With PET-OMat-S (machine-learned potential), we obtain for Co3Pt2Ni2 in I4/mmm a unit-cell volume of 173.0 Å³, a number of atoms in the cell of 14 and a volume per atom of 12.35 Å³.
With r²SCAN, we obtain for Re3OsO in P-3m1 a unit-cell volume (10 atoms) of 136.5 Å³ and a volume per atom of 13.65 Å³.
Calculations on NaScO2 in I-42d with HSE06 yield a unit-cell volume of 244.0 Å³, a number of formula units Z of 4 and a volume per atom of 15.25 Å³.
With PET-OMAD-S (machine-learned potential), we obtain for ordered GaAs0.75P0.25 in P-43m a unit-cell volume of 176.2 Å³, a number of atoms in the cell of 8 and a volume per atom of 22.02 Å³.